When Cu1 Pt1 Ti2 [I4/mmm] is calculated with r2SCAN, the mean Bader charge (Ti) is 1.27 e, the mean Bader charge (Pt) is -1.91 e and the mean Bader charge (Cu) is -0.62 e. We ran r²SCAN+U on iron(II) orthosilicate olivine and found that its mean Bader charge (Fe) is 1.49 e, its mean Bader charge (Si) is 3.30 e and its mean Bader charge (O) is -1.57 e. We ran r2SCAN on HfMnRh2 [Fm-3m] and found that its mean Bader charge (Hf) is 1.72 e, its mean Bader charge (Mn) is 0.71 e and its mean Bader charge (Rh) is -1.21 e. We ran r2SCAN on CuFeS2 [I-42d] and found that its mean Bader charge (Cu) is 0.60 e, its mean Bader charge (Fe) is 1.17 e and its mean Bader charge (S) is -0.89 e. We ran r2SCAN on Ba3 Pd2 [R-3c] and found that its mean Bader charge (Ba) is 1.04 e and its mean Bader charge (Pd) is -1.55 e. When Al20 Fe1 U2 [I-42m] is calculated with r2SCAN, the mean Bader charge (U) is 0.60 e and the mean Bader charge (Al) is 0.24 e. When Fe1 Se3 Ta1 [Cmc2<sub>1</sub>] is calculated with r²SCAN+rVV10, the mean Bader charge (Fe) is 0.67 e, the mean Bader charge (Ta) is 1.70 e and the mean Bader charge (Se) is -0.79 e. We ran r²SCAN+rVV10 on C18H15Cl3CoN2 [P-1] and found that its mean Bader charge (N) is -1.35 e, its mean Bader charge (H) is 0.13 e, its mean Bader charge (Co) is 1.17 e, its mean Bader charge (C) is 0.09 e and its mean Bader charge (Cl) is -0.69 e.